Within GGA-PBE, Co1 Ru1 Si2 in P2₁, #4 (remark: other calculations of this phase find no net moment) is found to have a total spin moment of 0.87 μB/formula unit.
Within r²SCAN+rVV10, Ba1 Ce1 Sb2 in R3̄m, #166 is found to have a total spin moment of 0.00 μB/formula unit.
Ca1 Cr2 Li2 O8 in P3̄, #147 was studied in r2SCAN meta-GGA, where its total spin moment equals 0.00 μB/formula unit.
Within rev-vdW-DF2, SbSe2 in C2/m is found to have a total spin moment of 0.00 μB/formula unit.
Within HSE06+D3, I1 La1 O3 Pb2 in P2₁/m, #11 is found to have a total spin moment of 0.00 μB/formula unit.
Within r2SCAN meta-GGA, spinel CoGa₂O₄ is found to have a total spin moment of 0.00 μB/formula unit.
Within MS-B86bl, Ag3 Co1 Ni12 in P4/mmm, #123 (remark: another spin order may be lower) is found to have a total spin moment of 9.52 μB/formula unit.
Within r²SCAN+rVV10, Cs4 Pa3 S12 U1 in Im3̄m, #229 is found to have a total spin moment of 0.00 μB/formula unit.
Within HISS, Cr1 Fe2 Ni9 in P4/mmm, #123 is found to have a total spin moment of 16.78 μB/formula unit.
TiNbMo2O6 in R3 was studied in GGA-PBEsol (remark: another spin order may be lower), where its total spin moment equals 0.67 μB/formula unit.
Within MS1, Ba1 La1 O5 V2 in P4/mmm, #123 (remark: another spin order may be lower) is found to have a total spin moment of 4.33 μB/formula unit.
Mg1 Ni1 O6 Pr2 in P2₁/c, #14 was studied in r2SCAN meta-GGA (remark: 4f moments left out), where its total spin moment equals 0.00 μB/formula unit.
Within r²SCAN+U, Mo2 O8 Re1 in C2/m, #12 is found to have a total spin moment of 0.00 μB/formula unit.
Be1 Ca1 F4 in P6₂22, #180 was studied in r2SCAN meta-GGA, where its total spin moment equals 0.00 μB/formula unit.
As2 Co1 Fe4 Se2 in Cm, #8 was studied in r2SCAN meta-GGA, where its total spin moment equals 13.07 μB/formula unit.
Within r2SCAN meta-GGA, Bi1 Li1 Mn1 in P4/nmm, #129 (remark: not the ground state) is found to have a total spin moment of 4.93 μB/formula unit.